Calculated properties

## Hg2 Pb3 S6 Zn1 in P3m1, no. 156
PET-OMAD-S (machine-learned potential) results
unit cell volume: 336.9 Å³
number of formula units Z: 1

## Al1 As1 B3 N3 in Cm, no. 8
PBEsol results
unit cell volume: 166.7 Å³
number of formula units Z: 2

## SrO$_2$ (strontium dioxide) in Cmcm, no. 63
TM results
remark: doubtful: it relaxed to a cell whose proportions differ from the given one's by over 8%
unit cell volume: 205.5 Å³
number of formula units Z: 4

## CaCr$_2$O$_4$ (calcium chromite) in C2/m, no. 12
r2SCAN+U results
volume of the unit cell: 327.0 Å³
number of formula units Z: 4

## Mg1 Ti1 in P4/mmm, no. 123
PBE results
volume of the unit cell: 38.93 Å³
number of formula units Z: 1
volume per atom: 19.47 Å³

## Ag1 Cs2 F6 Rh1 in Fm-3m, no. 225
HSE06 results
cell volume (40 atoms): 717.8 Å³

## face-centered cubic gold
AM05 results
cell volume: 68.90 Å³
number of atoms in the cell: 4
volume per atom: 17.23 Å³

## thortveitite-type indium pyrosilicate
HSE06 results
unit cell volume (22 atoms): 263.5 Å³

## Ca3 O8 Ta2 in I4$_1$/a, no. 88
r2SCAN results
unit cell volume (Z = 8): 1367 Å³
volume per atom: 13.14 Å³

## Ag1 Au1 in Pmma, no. 51
PBEsol+D3(BJ) results
unit cell volume (Z = 2): 64.59 Å³
volume per atom: 16.15 Å³

## Ge2 Si3 Sn1 in I-4m2, no. 119
r2SCAN results
cell volume (Z = 2): 277.3 Å³

## paraelectric hexagonal YMnO3 in P63/mmc
PBE results
cell volume: 127.5 Å³
number of formula units Z: 2
volume per atom: 12.75 Å³

## rutile MoO2 in P42/mnm
PBE results
unit cell volume (6 atoms): 69.80 Å³

## Cd3 S5 Zn2 in I-4m2, no. 119
MACE-MPA-0 (machine-learned potential) results
unit cell volume (20 atoms): 473.4 Å³
volume per atom: 23.67 Å³

## Co1 Cr1 Ta2 in P4/mmm, no. 123
PET-OMat-S (machine-learned potential) results
volume of the conventional unit cell (Z = 1): 58.18 Å³
volume per atom: 14.55 Å³

## Hg1 Mn1 Zn3 Zr1 in R3m, no. 160
PBEsol results
cell volume V (hexagonal axes): 283.9 Å³
number of formula units Z: 3